Ga₂Y₄O₉ [P2₁/c], point defect Oᵢ; r2SCAN with HSE06 band edges; ZPL (e⁻ capture at q = +1): 4.45 eV; Franck–Condon shift for electron capture at charge +1: 1.34 eV; mean phonon energy of the q → q − 1 electron-capture transition with q = +1: 78 meV; HR factor S, lower limit (e⁻ capture, charge state +1): 17.3; classical barrier for nonradiative electron capture in the +1 charge state: 1.79 eV; peak emission energy Eem for electron capture at charge +1 (if radiative): 3.10 eV
monoclinic HfO₂ [P2₁/c], point defect Oᵢ; r2SCAN with HSE06 band edges; ZPL (e⁻ capture at q = 0): 3.09 eV; classical barrier for nonradiative electron capture in the 0 charge state: 0.00 eV
Zr₃La₄O₁₂ [P1], point defect Zrᵢ; r2SCAN with HSE06 band edges; E_ZPL (hole capture, initial charge +3): 3.63 eV; E_rel (h⁺ capture at q = +3): 0.82 eV; mean phonon energy ħω for hole capture at q = +3: 60 meV; HR factor S, lower limit (h⁺ capture, charge state +3): 13.6; classical activation energy for non-radiative capture of a hole by the defect with charge +3: 2.42 eV; PL peak position for radiative hole capture by the +3 charge state: 2.81 eV
Sr₂TeF₂ [I4/mmm], point defect Fᵢ; r2SCAN with HSE06 band edges; ZPL (e⁻ capture at q = 0): 2.37 eV; Franck–Condon shift for electron capture at charge 0: 0.97 eV; mean phonon energy of the q → q − 1 electron-capture transition with q = 0: 34 meV; HR factor S, lower limit (e⁻ capture, charge state 0): 28.1; classical barrier for nonradiative electron capture in the 0 charge state: 0.51 eV; peak emission energy Eem for electron capture at charge 0 (if radiative): 1.40 eV